Calculated properties

Cs2In3 (I4/mmm) by LDA+SOC → unit cell volume (20 atoms) 735.2 Å³
Hf2ZrNi9 (P-3m1) by DFT-PBEsol → unit cell volume 150.2 Å³, number of formula units Z 1
ordered CdSe0.5Te0.5 (P3m1) by DFT-r2SCAN → unit cell volume (4 atoms) 128.0 Å³
SnSiGe2 (P31m) by GFN1-xTB (tight binding) → unit-cell volume 307.5 Å³, number of formula units Z 3, volume per atom 25.62 Å³
Sr3SnBr4F4 (P4mm) by DFT-r2SCAN → cell volume (Z = 1) 263.3 Å³
NaVO2F2 (P2_1) by DFT-r2SCAN → cell volume (12 atoms) 151.2 Å³
Sc2Ge2Se5 (P-3m1) by vdW-DF-C09 → cell volume V 211.3 Å³, number of atoms in the cell 9
InSb by DFT-r2SCAN → unit-cell volume (Z = 4) 282.1 Å³